Within r2SCAN+rVV10, SnHPO₄ (space group P2₁/c, no. 14) is found to have a highest mode slope of -80.4 cm-1/GPa, a highest mode Gruneisen parameter of -0.80 and a bulk modulus of 30 GPa.
Within r2SCAN+rVV10, Bi3Se4 (space group R-3m) is found to have a highest mode slope of 1.1 cm-1/GPa, a highest mode Gruneisen parameter of 0.20 and a bulk modulus of 31 GPa.